DFT results

We ran r²SCAN+rVV10 on Br$_{2}$Cl$_{2}$InOTa [C2, no. 5] and found that its main component V$_{zz}$ of the EFG tensor at In is -1.63 ×10²¹ V/m², its In-site field-gradient asymmetry parameter is 0.67, its abs(C$_{Q}$) for In is 30.3 MHz, its highest zero-field quadrupole resonance frequency of the In nuclei is 4.87 MHz, its main component V$_{zz}$ of the EFG tensor at Ta is -59.1 ×10²¹ V/m² and its Ta-site field-gradient asymmetry parameter is 0.29.
We ran r²SCAN on Na$_{2}$NiS$_{4}$V [P$\bar{1}$, no. 2] and found that its main component V$_{zz}$ of the EFG tensor at Ni is -15.1 ×10²¹ V/m², its Ni-site field-gradient asymmetry parameter is 0.29, its abs(C$_{Q}$) for Ni is 59.1 MHz, its highest zero-field quadrupole resonance frequency of the Ni nuclei is 30.0 MHz, its main component V$_{zz}$ of the EFG tensor at V is -3.07 ×10²¹ V/m² and its V-site field-gradient asymmetry parameter is 0.93.
We ran r²SCAN on K$_{2}$O$_{12}$Os$_{3}$U [C2, no. 5] and found that its main component V$_{zz}$ of the EFG tensor at K is -0.97 ×10²¹ V/m², its K-site field-gradient asymmetry parameter is 0.65, its abs(C$_{Q}$) for K is 1.42 MHz and its highest zero-field quadrupole resonance frequency of the K nuclei is 0.756 MHz.
We ran r²SCAN+rVV10 on Ba$_{3}$GeSe$_{4}$ [Pmn2$_{1}$, no. 31] and found that its main component V$_{zz}$ of the EFG tensor at Ge is 14.1 ×10²¹ V/m², its Ge-site field-gradient asymmetry parameter is 0.40, its abs(C$_{Q}$) for Ge is 66.8 MHz and its highest zero-field quadrupole resonance frequency of the Ge nuclei is 11.0 MHz.
We ran r²SCAN on InLa$_{3}$Ni [C2/m, no. 12] and found that its main component V$_{zz}$ of the EFG tensor at Ni is 9.69 ×10²¹ V/m², its Ni-site field-gradient asymmetry parameter is 0.77, its abs(C$_{Q}$) for Ni is 37.9 MHz, its highest zero-field quadrupole resonance frequency of the Ni nuclei is 20.8 MHz, its main component V$_{zz}$ of the EFG tensor at In is 7.34 ×10²¹ V/m² and its In-site field-gradient asymmetry parameter is 0.85.
We ran r²SCAN on GaO$_{3}$Pr [Pnma, no. 62] and found that its main component V$_{zz}$ of the EFG tensor at Ga is -0.58 ×10²¹ V/m², its Ga-site field-gradient asymmetry parameter is 0.44, its abs(C$_{Q}$) for Ga is 2.41 MHz and its highest zero-field quadrupole resonance frequency of the Ga nuclei is 1.24 MHz.
When AuBr$_{2}$Cl$_{4}$Cs$_{2}$Cu [I4/mmm, no. 139] is calculated with r²SCAN+rVV10, the main component V$_{zz}$ of the EFG tensor at Cl is 26.1 ×10²¹ V/m², the Cl-site field-gradient asymmetry parameter is 0.05, the abs(C$_{Q}$) for Cl is 51.7 MHz and the highest zero-field quadrupole resonance frequency of the Cl nuclei is 25.8 MHz.
When CaO$_{3}$Pt [P6$_{3}$22, no. 182] is calculated with r²SCAN, the main component V$_{zz}$ of the EFG tensor at Ca is -1.83 ×10²¹ V/m², the Ca-site field-gradient asymmetry parameter is 0.00, the abs(C$_{Q}$) for Ca is 1.81 MHz, the highest zero-field quadrupole resonance frequency of the Ca nuclei is 0.387 MHz, the main component V$_{zz}$ of the EFG tensor at O is -14.1 ×10²¹ V/m² and the O-site field-gradient asymmetry parameter is 0.21.
When Ag3SCl [P21] is calculated with r²SCAN, the main component V$_{zz}$ of the EFG tensor at S is 3.40 ×10²¹ V/m², the S-site field-gradient asymmetry parameter is 0.54, the abs(C$_{Q}$) for S is 5.71 MHz, the highest zero-field quadrupole resonance frequency of the S nuclei is 2.99 MHz, the main component V$_{zz}$ of the EFG tensor at Cl is 5.91 ×10²¹ V/m² and the Cl-site field-gradient asymmetry parameter is 0.65.
We ran r²SCAN+rVV10 on Cl$_{6}$CuFr$_{2}$Y [Fm$\bar{3}$m, no. 225] and found that its main component V$_{zz}$ of the EFG tensor at Fr is 0.00 ×10²¹ V/m², its main component V$_{zz}$ of the EFG tensor at Y is 0.00 ×10²¹ V/m², its main component V$_{zz}$ of the EFG tensor at Cu is 0.00 ×10²¹ V/m², its main component V$_{zz}$ of the EFG tensor at Cl is 6.84 ×10²¹ V/m², its Cl-site field-gradient asymmetry parameter is 0.00 and its abs(C$_{Q}$) for Cl is 13.5 MHz.
We ran r²SCAN on In$_{3}$La$_{4}$Pd [P4/mmm, no. 123] and found that its main component V$_{zz}$ of the EFG tensor at Pd is 1.10 ×10²¹ V/m², its Pd-site field-gradient asymmetry parameter is 0.00, its abs(C$_{Q}$) for Pd is 17.6 MHz and its highest zero-field quadrupole resonance frequency of the Pd nuclei is 5.28 MHz.
We ran r²SCAN on AuGaSrZn$_{2}$ [Imm2, no. 44] and found that its main component V$_{zz}$ of the EFG tensor at Sr is 0.38 ×10²¹ V/m², its abs(C$_{Q}$) for Sr is 2.77 MHz, its highest zero-field quadrupole resonance frequency of the Sr nuclei is 0.462 MHz, its main component V$_{zz}$ of the EFG tensor at Ga is 1.65 ×10²¹ V/m² and its Ga-site field-gradient asymmetry parameter is 0.33.
When Ag$_{2}$Ga$_{3}$Y$_{2}$ [Cmcm, no. 63] is calculated with r²SCAN, the main component V$_{zz}$ of the EFG tensor at Ag is -5.98 ×10²¹ V/m² and the Ag-site field-gradient asymmetry parameter is 0.46.
We ran r²SCAN+rVV10 on As$_{2}$PSn$_{2}$Sr$_{2}$ [C2/m, no. 12] and found that its main component V$_{zz}$ of the EFG tensor at As is -16.6 ×10²¹ V/m², its As-site field-gradient asymmetry parameter is 0.42, its abs(C$_{Q}$) for As is 125 MHz, its highest zero-field quadrupole resonance frequency of the As nuclei is 64.3 MHz, its main component V$_{zz}$ of the EFG tensor at P is 12.6 ×10²¹ V/m² and its P-site field-gradient asymmetry parameter is 0.12.
When NbRhPd2 [P4/mmm] is calculated with r²SCAN, the main component V$_{zz}$ of the EFG tensor at Pd is -7.02 ×10²¹ V/m², the Pd-site field-gradient asymmetry parameter is 0.32, the abs(C$_{Q}$) for Pd is 112 MHz and the highest zero-field quadrupole resonance frequency of the Pd nuclei is 33.0 MHz.
When Na$_{3}$O$_{6}$RuTl$_{2}$ [C2/m, no. 12] is calculated with r²SCAN, the main component V$_{zz}$ of the EFG tensor at Tl is 16.4 ×10²¹ V/m², the Tl-site field-gradient asymmetry parameter is 0.29, the main component V$_{zz}$ of the EFG tensor at Ru is 5.25 ×10²¹ V/m², the Ru-site field-gradient asymmetry parameter is 0.06, the abs(C$_{Q}$) for Ru is 58.4 MHz and the highest zero-field quadrupole resonance frequency of the Ru nuclei is 17.5 MHz.